Simulation summary

PBE run on CsLu7Se11 in Cmce finished: E_f = -1.79 eV/atom
PBEsol run on SnPb5S2Te4 in Cm finished: E_f = -0.39 eV/atom